Compound & Symmetry & Theory & Result \\
\hline
Ag2ZnGeS4 & I-42m & PET-OMat-S (machine-learned potential) & volume of the conventional unit cell 352.7 Å³; number of atoms in the cell 16 \\
ZrSi5C6 & R3, #146 & GFN1-xTB (tight binding) & volume of the conventional unit cell (hexagonal axes) 432.5 Å³; number of atoms in the cell 36 \\
Ba2HfPbO6 & P4/mmm & PET-OMAD-S (machine-learned potential) & volume of the conventional unit cell 150.2 Å³; number of atoms in the cell 10; volume per atom 15.02 Å³ \\
ordered Cs2PbCl2I0.5Br1.5 & Amm2, #38 & BEEF-vdW & volume of the conventional unit cell (28 atoms) 1261 Å³ \\
Pt4Ni3Pd3Cu2 & I4/mmm & EAM (force field) & volume of the conventional unit cell 320.4 Å³; number of atoms in the cell 24 \\
La2Ti2SiO9 & C2/m, #12 & SevenNet-l3i5+D3(BJ) (machine-learned potential) & volume of the conventional unit cell (56 atoms) 699.6 Å³ \\
CuAu-ordered GaAlAs2 & P-4m2 & DFT (PBE) & volume of the conventional unit cell (4 atoms) 94.60 Å³ \\
PbBi2S4 & Imma, #74 & r2SCAN+rVV10 & volume of the conventional unit cell 764.1 Å³; number of atoms in the cell 28 \\
ScAl2CNO & R-3m & MACE-MPA-0 (machine-learned potential) & volume of the conventional unit cell (hexagonal axes) 405.7 Å³; number of atoms in the cell 36 \\
AuAlSi2 & Imm2 & DFT (r2SCAN) & volume of the conventional unit cell (16 atoms) 318.7 Å³ \\
Co3Si & Cmcm & CHGNet 0.3.0 (machine-learned potential) & volume of the conventional unit cell (16 atoms) 172.6 Å³; volume per atom 10.79 Å³ \\
MgZrO3 & P4mm, #99 & PBE+D3(BJ) & volume of the conventional unit cell (5 atoms) 71.30 Å³ \\